DFT results

* tetragonal SnMgLi2Se4 (space group I-4, no. 82): DFT-HSE06 lowest optical phonon frequency at Γ (imaginary shown as negative) 71.16 cm-1
* orthorhombic Sr3AsP (space group Pmmn, no. 59): SevenNet-0 (machine-learned potential) lowest optical phonon frequency at Γ (imaginary shown as negative) -58.48 cm-1
* ZrCuSi2 (space group P4/nmm): PET-OMat-S (machine-learned potential) lowest optical phonon frequency at Γ (imaginary shown as negative) 138.6 cm-1
* rhombohedral BiCu3Mg2 (space group R-3m, no. 166): DFT-PBEsol lowest optical phonon frequency at Γ (imaginary shown as negative) 56.37 cm-1
* Ni5Al (space group Cmmm), -3% uniaxial strain along [001]: DFT-PBEsol lowest optical phonon frequency at Γ (imaginary shown as negative) 176.8 cm-1
* monoclinic SbS2 (space group C2/m, no. 12), -1% biaxial strain in the (001) plane: PET-MAD-S 1.6+D3(BJ) (machine-learned potential) lowest optical phonon frequency at Γ (imaginary shown as negative) 55.22 cm-1
* ZnPbP2 (space group I-42d), +1% biaxial strain in the (001) plane: DFT (LDA) lowest optical phonon frequency at Γ (imaginary shown as negative) 64.90 cm-1
* rhombohedral CrCu2Br6 (space group R-3, no. 148): rVV10 lowest optical phonon frequency at Γ (imaginary shown as negative) 16.38 cm-1
* orthorhombic PtNa2Se2 (space group Cmc21, no. 36), +2.4% uniaxial strain along [010]: PET-MAD-S 1.6 (machine-learned potential) lowest optical phonon frequency at Γ (imaginary shown as negative) 20.44 cm-1
* trigonal In2CaSi2 (space group P-3m1, no. 164): PET-OMAD-S (machine-learned potential) lowest optical phonon frequency at Γ (imaginary shown as negative) 67.57 cm-1
* cubic In4Mo (space group Im-3m, no. 229): DFT-r2SCAN lowest optical phonon frequency at Γ (imaginary shown as negative) 38.94 cm-1
* trigonal Mg3Sn3S5Te (space group P3m1, no. 156): DFT-r2SCAN lowest optical phonon frequency at Γ (imaginary shown as negative) -25.56 cm-1
* L12 Ni3Fe (space group Pm-3m), -1% uniaxial strain along [110]: DFT-HSE06 lowest optical phonon frequency at Γ (imaginary shown as negative) 212.8 cm-1
* monoclinic MoSSe (space group Cm, no. 8), +2.25% biaxial strain in the (100) plane, other dimensions held: HSE06+D3(BJ) lowest optical phonon frequency at Γ (imaginary shown as negative) 123.7 cm-1
* monoclinic LiSbS (space group C2/m, no. 12), at 3 GPa: DFT-PBEsol lowest optical phonon frequency at Γ (imaginary shown as negative) 69.11 cm-1
* tetragonal NbAgNa2O4 (space group I-42m, no. 121): DFT-r2SCAN lowest optical phonon frequency at Γ (imaginary shown as negative) 47.79 cm-1, average ε∞ 3.164, zero-frequency electronic refractive index (directional average) 1.779, birefringence (ne − no) -0.191
* cubic RuBiK2O6 (space group Fm-3m, no. 225): SevenNet-0 (machine-learned potential) lowest optical phonon frequency at Γ (imaginary shown as negative) -80.68 cm-1
* trigonal Be2SrP2 (space group P-3m1, no. 164): DFT-PBEsol lowest optical phonon frequency at Γ (imaginary shown as negative) 121.7 cm-1
* Na2Li2BaP2 (space group R-3m): DFT-HSE06 lowest optical phonon frequency at Γ (imaginary shown as negative) 82.47 cm-1
* Co2FeSn (space group P4/mmm): DFT-HSE06 lowest optical phonon frequency at Γ (imaginary shown as negative) 137.2 cm-1
* monoclinic Cd3Sn2S2Te3 (space group C2/m, no. 12), on the lattice of Sn2Ge3S2Te3: DFT-r2SCAN lowest optical phonon frequency at Γ (imaginary shown as negative) -52.59 cm-1
* orthorhombic Ni4Ca2B4ON (space group Cmmm, no. 65): PET-OMat-S (machine-learned potential) lowest optical phonon frequency at Γ (imaginary shown as negative) 157.5 cm-1
* hexagonal PdBaO3 (space group P6322, no. 182): SevenNet-0 (machine-learned potential) lowest optical phonon frequency at Γ (imaginary shown as negative) -36.15 cm-1
* L1₁-ordered CuPt, +1.5% biaxial strain in the (11-20) plane: DFT-PBEsol lowest optical phonon frequency at Γ (imaginary shown as negative) 105.2 cm-1
* L12 CrPt3 (space group Pm-3m), +2.25% biaxial strain in the (110) plane: AM05 lowest optical phonon frequency at Γ (imaginary shown as negative) 112.9 cm-1
* rhombohedral NiCo2Ge2 (space group R3m, no. 160), at 12 GPa: MACE-MPA-0 (machine-learned potential) lowest optical phonon frequency at Γ (imaginary shown as negative) 151.6 cm-1
* trigonal Sr2BaO3 (space group P-3m1, no. 164): DFT-PBEsol lowest optical phonon frequency at Γ (imaginary shown as negative) 65.24 cm-1, average ε∞ 4.050, lattice thermal conductivity at room temperature, averaged over x, y and z 3.522 W/mK, phonon thermal conductivity κph in the plane normal to c at room temperature 3.561 W/mK, c-axis lattice thermal conductivity at room temperature 3.443 W/mK, Tr(κL)/3 at room temperature with zero isotopic mass variance 3.528 W/mK
* B3AlP3As (space group Amm2), at 3 GPa: DFT-PBEsol lowest optical phonon frequency at Γ (imaginary shown as negative) 37.83 cm-1
* cubic VCuRh2 (space group Fm-3m, no. 225), on the lattice of Rh2CuPb: DFT-PBEsol lowest optical phonon frequency at Γ (imaginary shown as negative) 71.09 cm-1
* HfTa2MoO6 (space group R3): DFT-r2SCAN lowest optical phonon frequency at Γ (imaginary shown as negative) -109.9 cm-1
* β-gallium(II) sulfide: SevenNet-0+D3(BJ) (machine-learned potential) lowest optical phonon frequency at Γ (imaginary shown as negative) 26.16 cm-1
* cuprite copper(I) oxide, +4.5% shear strain between [110] and [001]: SOGGA lowest optical phonon frequency at Γ (imaginary shown as negative) 58.63 cm-1